Calculated properties

We ran r²SCAN on orthorhombic Y₆PtCu₂ [Immm, orthorhombic] and found that its Cu–Cu nearest-neighbor distance is 2.29 Å, its d_NN(Y–Cu) is 2.78 Å and its d_NN(Y–Pt) is 2.95 Å.
We ran r2SCAN+rVV10 on trigonal K₂LiRhBr₆ [P3̄m1, trigonal] and found that its d_NN(Rh–Br) is 2.50 Å, its d_NN(Li–Br) is 2.66 Å and its d_NN(K–Br) is 3.45 Å.
We ran r²SCAN on rhombohedral Ti₂Mn₃Co [R3̄m, rhombohedral] and found that its d_NN(Mn–Co) is 2.42 Å and its d_NN(Ti–Mn) is 2.82 Å.
We ran r²SCAN on triclinic FeGeSi₃₀ [P1, triclinic] and found that its d_NN(Fe–Si) is 2.25 Å, its Si–Si nearest-neighbor distance is 2.34 Å and its d_NN(Ge–Si) is 2.38 Å.
We ran r²SCAN on orthorhombic Hf₃NbC₄ [Cmmm, orthorhombic] and found that its d_NN(Nb–C) is 2.27 Å and its d_NN(Hf–C) is 2.29 Å.
When rhombohedral K₈OI₃Cl₃ [R3̄m, rhombohedral] is calculated with r2SCAN+rVV10, the d_NN(K–O) is 2.63 Å, the d_NN(K–Cl) is 3.12 Å and the d_NN(K–I) is 3.43 Å.
We ran r2SCAN+rVV10 on monoclinic Tl₄ScBr₇ [C2/m, monoclinic] and found that its d_NN(Sc–Br) is 2.63 Å and its d_NN(Tl–Br) is 2.96 Å.
We ran r²SCAN on tetragonal Na₂CaUS₄ [I4̄m2, tetragonal] and found that its d_NN(U–S) is 2.64 Å, its d_NN(Na–S) is 2.81 Å and its d_NN(Ca–S) is 2.82 Å.
When monoclinic Pu(OH)₂Br [P2₁/m, monoclinic] is calculated with r²SCAN, the d_NN(O–H) is 0.97 Å, the d_NN(Pu–O) is 2.40 Å and the d_NN(H–Br) is 2.64 Å.
We ran r²SCAN on Y5Ge6 [Cmmm] and found that its Ge–Ge nearest-neighbor distance is 2.43 Å and its d_NN(Y–Ge) is 2.89 Å.
We ran r²SCAN on monoclinic ordered MnNiGe₀.₂₅Si₀.₇₅ [Pm, monoclinic] and found that its d_NN(Ni–Si) is 2.23 Å, its d_NN(Ni–Ge) is 2.31 Å and its d_NN(Mn–Si) is 2.49 Å.
When triclinic Fe₂TiV₃(PO₄)₆ [P1, triclinic] is calculated with r2SCAN+U, the d_NN(P–O) is 1.49 Å, the d_NN(V–O) is 1.84 Å, the d_NN(Ti–O) is 1.87 Å and the d_NN(Fe–O) is 2.13 Å.
We ran r²SCAN on Y2Fe15Al2 [R-3m] and found that its Fe–Fe nearest-neighbor distance is 2.45 Å, its Al–Al nearest-neighbor distance is 2.59 Å and its d_NN(Y–Fe) is 3.04 Å.
We ran r²SCAN on monoclinic Sr₃Pd₂Ge₄ [C2/m, monoclinic] and found that its d_NN(Pd–Ge) is 2.43 Å and its d_NN(Sr–Ge) is 3.34 Å.
We ran r2SCAN+U+rVV10 on orthorhombic K₂MoOCl₅ [Pnma, orthorhombic] and found that its d_NN(Mo–O) is 1.66 Å, its d_NN(Mo–Cl) is 2.41 Å and its d_NN(K–Cl) is 3.18 Å.
We ran r2SCAN+rVV10 on monoclinic K₃Ce₃HgSe₈ [C2/m, monoclinic] and found that its d_NN(Hg–Se) is 2.58 Å, its d_NN(Ce–Se) is 2.83 Å and its d_NN(K–Se) is 3.23 Å.